First-principles data

At the derived from HSE06, and from the study of self-trapping (r²SCAN, with the carrier's self-interaction removed), with any spin-orbit correction level, MgHfO3 in R-3 shows a calculated band gap, with any spin-orbit shift, less the depth of the self-trapped electron's level of 4.74 eV.